DFT results

DFT-r2SCAN predicts that TbCu4Au (F-43m) has a ratio of the second-greatest to the greatest of the three principal plasma energies of 1, a share of sunlight that a flat surface absorbs of 39 %, a transmittance of daylight through a film 10 nm thick of 23 %, a plasmonic quality −ε1/ε2 at 633 nm of 0.00, a reflectance at 633 nm of 39 % and a contrast of the reflectance between polarisations at 633 nm of 0 points.

DFT-r2SCAN predicts that Hf2AcN3 (P-3m1) has a ratio of the second-greatest to the greatest of the three principal plasma energies of 1, a share of sunlight that a flat surface absorbs of 38 %, a transmittance of daylight through a film 10 nm thick of 68 %, a plasmonic quality −ε1/ε2 at 633 nm of 1.48, a reflectance at 633 nm of 69 % and a contrast of the reflectance between polarisations at 633 nm of 5 points.

DFT-r2SCAN gives Hg2Mg4Si (P4/mmm) a ratio of the second-greatest to the greatest of the three principal plasma energies of 1, a share of sunlight that a flat surface absorbs of 35 %, a transmittance of daylight through a film 10 nm thick of 17 %, a plasmonic quality −ε1/ε2 at 300 nm of 1.34, a reflectance at 300 nm of 70 % and a contrast of the reflectance between polarisations at 300 nm of 14 points.

DFT-r2SCAN gives Pt3Te2 (R32) a ratio of the second-greatest to the greatest of the three principal plasma energies of 1, a share of sunlight that a flat surface absorbs of 44 %, a transmittance of daylight through a film 10 nm thick of 26 %, a plasmonic quality −ε1/ε2 at 633 nm of 0.07, a reflectance at 633 nm of 56 % and a contrast of the reflectance between polarisations at 633 nm of 6 points.

DFT-r2SCAN predicts that Au4PdMg (C2/m) has a ratio of the second-greatest to the greatest of the three principal plasma energies of 0.97, a share of sunlight that a flat surface absorbs of 30 %, a transmittance of daylight through a film 10 nm thick of 36 %, a plasmonic quality −ε1/ε2 at 633 nm of 0.76, a reflectance at 633 nm of 64 % and a contrast of the reflectance between polarisations at 633 nm of 5 points.

DFT-r2SCAN predicts that SnNiSc (Pnma) has a ratio of the second-greatest to the greatest of the three principal plasma energies of 0.83, a share of sunlight that a flat surface absorbs of 49 %, a transmittance of daylight through a film 10 nm thick of 29 %, a plasmonic quality −ε1/ε2 at 633 nm of 0.00, a reflectance at 633 nm of 47 % and a contrast of the reflectance between polarisations at 633 nm of 10 points.